Calculated properties

Ba1 Ca2 In4 La1 [R-3m]; r2SCAN; electron occupation of the 5p subshell per barium atom: 5.9; occupied Ba 5p band center relative to the Fermi level: -13.82 eV; electron occupation of the 5d subshell per lanthanum atom: 2.3; occupied La 5d band center relative to the Fermi level: -2.07 eV; electron occupation of the 4f subshell per lanthanum atom: 0.2; occupied La 4f band center relative to the Fermi level: -0.85 eV
Al1 Ga1 Sc1 [Immm]; r2SCAN; electron occupation of the 3d subshell per scandium atom: 2.0; occupied Sc 3d band center relative to the Fermi level: -1.86 eV; electron occupation of the 4s subshell per gallium atom: 1.0; occupied Ga 4s band center relative to the Fermi level: -7.40 eV; electron occupation of the 4p subshell per gallium atom: 2.4; occupied Ga 4p band center relative to the Fermi level: -3.42 eV
Co2 Mn1 N1 Ni1 [P4/mmm]; r2SCAN; electron occupation of the 3d subshell per manganese atom: 5.6; occupied Mn 3d band center relative to the Fermi level: -2.68 eV; electron occupation of the 3d subshell per cobalt atom: 7.7; occupied Co 3d band center relative to the Fermi level: -2.45 eV; electron occupation of the 3d subshell per nickel atom: 8.8; occupied Ni 3d band center relative to the Fermi level: -1.81 eV
Fe2 Ga1 Zn1 [P4/mmm]; r2SCAN; electron occupation of the 3d subshell per iron atom: 6.8; occupied Fe 3d band center relative to the Fermi level: -2.67 eV; electron occupation of the 3d subshell per zinc atom: 9.9; occupied Zn 3d band center relative to the Fermi level: -7.65 eV; electron occupation of the 4s subshell per gallium atom: 1.4; occupied Ga 4s band center relative to the Fermi level: -7.38 eV
Hf1 Nb1 [Imma]; r2SCAN; electron occupation of the 5d subshell per hafnium atom: 2.9; occupied Hf 5d band center relative to the Fermi level: -1.55 eV; electron occupation of the 4d subshell per niobium atom: 4.4; occupied Nb 4d band center relative to the Fermi level: -1.53 eV
Nb5Ga13 [Cmmm]; r2SCAN; electron occupation of the 4d subshell per niobium atom: 4.5; occupied Nb 4d band center relative to the Fermi level: -2.24 eV; electron occupation of the 4s subshell per gallium atom: 1.0; occupied Ga 4s band center relative to the Fermi level: -6.66 eV; electron occupation of the 4p subshell per gallium atom: 2.0; occupied Ga 4p band center relative to the Fermi level: -3.86 eV
Al1 Ca2 Si3 [Imm2]; r2SCAN; electron occupation of the 3p subshell per aluminum atom: 2.6; occupied Al 3p band center relative to the Fermi level: -3.30 eV; electron occupation of the 3p subshell per silicon atom: 3.4; occupied Si 3p band center relative to the Fermi level: -3.43 eV
Ir6 Ru1 W5 [Immm]; r2SCAN; electron occupation of the 5d subshell per tungsten atom: 4.9; occupied W 5d band center relative to the Fermi level: -3.48 eV; electron occupation of the 4d subshell per ruthenium atom: 7.2; occupied Ru 4d band center relative to the Fermi level: -3.22 eV; electron occupation of the 5d subshell per iridium atom: 7.8; occupied Ir 5d band center relative to the Fermi level: -3.85 eV
Ga2 Pt1 Ti1 [Cmcm]; r2SCAN; electron occupation of the 3d subshell per titanium atom: 2.8; occupied Ti 3d band center relative to the Fermi level: -1.77 eV; electron occupation of the 5d subshell per platinum atom: 8.9; occupied Pt 5d band center relative to the Fermi level: -4.32 eV; electron occupation of the 4s subshell per gallium atom: 1.1; occupied Ga 4s band center relative to the Fermi level: -7.52 eV
Ir2 Mg1 Nb2 [P4/mbm]; r2SCAN; electron occupation of the 4d subshell per niobium atom: 4.3; occupied Nb 4d band center relative to the Fermi level: -2.80 eV; electron occupation of the 5d subshell per iridium atom: 7.9; occupied Ir 5d band center relative to the Fermi level: -3.46 eV
Ni2 Sc2 Zr3 [C2/m]; r2SCAN; electron occupation of the 3d subshell per scandium atom: 1.8; occupied Sc 3d band center relative to the Fermi level: -1.34 eV; electron occupation of the 4d subshell per zirconium atom: 3.2; occupied Zr 4d band center relative to the Fermi level: -1.72 eV; electron occupation of the 3d subshell per nickel atom: 8.8; occupied Ni 3d band center relative to the Fermi level: -2.50 eV
Al3 O7 Sr1 Yb1 [Cmm2]; r2SCAN; electron occupation of the 2p subshell per oxygen atom: 5.2; normalized first moment of the occupied O 2p projected density of states about the VBM: -1.98 eV
Mn3GeC [I4/mcm]; r2SCAN; electron occupation of the 3d subshell per manganese atom: 5.7; occupied Mn 3d band center relative to the Fermi level: -2.60 eV; electron occupation of the 4s subshell per germanium atom: 1.5; occupied Ge 4s band center relative to the Fermi level: -9.59 eV; electron occupation of the 4p subshell per germanium atom: 3.2; occupied Ge 4p band center relative to the Fermi level: -3.82 eV
Sr2Au3Zn4Al [P-4m2]; r2SCAN; electron occupation of the 5d subshell per gold atom: 9.8; occupied Au 5d band center relative to the Fermi level: -4.91 eV; electron occupation of the 3d subshell per zinc atom: 10; occupied Zn 3d band center relative to the Fermi level: -7.52 eV; electron occupation of the 3p subshell per aluminum atom: 3.1; occupied Al 3p band center relative to the Fermi level: -2.60 eV
KMnBrCl2 [P4/mmm]; r2SCAN+U+rVV10; electron occupation of the 3p subshell per chlorine atom: 5.7; normalized first moment of the occupied Cl 3p projected density of states about the VBM: -1.92 eV
Pd2CuAgAu4 [P4/mmm]; r2SCAN; electron occupation of the 4d subshell per palladium atom: 9.5; occupied Pd 4d band center relative to the Fermi level: -2.22 eV; electron occupation of the 3d subshell per copper atom: 9.8; occupied Cu 3d band center relative to the Fermi level: -2.20 eV; electron occupation of the 4d subshell per silver atom: 9.8; occupied Ag 4d band center relative to the Fermi level: -4.45 eV
C18H10F2N2O [P-1]; r2SCAN+rVV10; electron occupation of the 2p subshell per nitrogen atom: 3.6; normalized first moment of the occupied N 2p projected density of states about the VBM: -3.37 eV; electron occupation of the 2p subshell per fluorine atom: 5.3; normalized first moment of the occupied F 2p projected density of states about the VBM: -5.90 eV
Ir3 Mo2 Rh3 [Pm]; r2SCAN; electron occupation of the 4d subshell per molybdenum atom: 5.1; occupied Mo 4d band center relative to the Fermi level: -3.58 eV; electron occupation of the 4d subshell per rhodium atom: 8.1; occupied Rh 4d band center relative to the Fermi level: -3.57 eV; electron occupation of the 5d subshell per iridium atom: 7.8; occupied Ir 5d band center relative to the Fermi level: -3.93 eV
I6 K1 Pu2 [P-31m]; r2SCAN+U; electron occupation of the 3p subshell per potassium atom: 6.0; normalized first moment of the occupied K 3p projected density of states about the VBM: -15.19 eV; electron occupation of the 6d subshell per plutonium atom: 1.7; electron occupation of the 5f subshell per plutonium atom: 5.6; normalized first moment of the occupied Pu 5f projected density of states about the VBM: -1.30 eV; electron occupation of the 5p subshell per iodine atom: 5.3
Ca1 Na1 Nb1 O4 [Cmcm]; r2SCAN; electron occupation of the 4d subshell per niobium atom: 2.7; normalized first moment of the occupied Nb 4d projected density of states about the VBM: -2.76 eV; electron occupation of the 2p subshell per oxygen atom: 5.0; normalized first moment of the occupied O 2p projected density of states about the VBM: -1.58 eV
Hf1 K2 Se6 U2 [C2/m]; r2SCAN+rVV10; electron occupation of the 4p subshell per selenium atom: 4.6; occupied Se 4p band center relative to the Fermi level: -3.58 eV
YbPdGa2 [Cmcm]; r2SCAN; electron occupation of the 5d subshell per ytterbium atom: 1.9; occupied Yb 5d band center relative to the Fermi level: -3.61 eV; electron occupation of the 4f subshell per ytterbium atom: 13.7; occupied Yb 4f band center relative to the Fermi level: -0.31 eV; electron occupation of the 4d subshell per palladium atom: 9.2; occupied Pd 4d band center relative to the Fermi level: -3.54 eV
LiSrCeS3 [Pnma]; r2SCAN; electron occupation of the 5d subshell per cerium atom: 1.7; electron occupation of the 4f subshell per cerium atom: 1.2; normalized first moment of the occupied Ce 4f projected density of states about the VBM: -0.28 eV; electron occupation of the 3p subshell per sulfur atom: 5.0; normalized first moment of the occupied S 3p projected density of states about the VBM: -3.02 eV
C10H10N2O7S2Zn2 [C2/c]; r2SCAN+rVV10; electron occupation of the 2p subshell per carbon atom: 2.7; normalized first moment of the occupied C 2p projected density of states about the VBM: -5.08 eV; electron occupation of the 2p subshell per oxygen atom: 5.0; normalized first moment of the occupied O 2p projected density of states about the VBM: -3.50 eV; electron occupation of the 3p subshell per sulfur atom: 2.1; normalized first moment of the occupied S 3p projected density of states about the VBM: -5.12 eV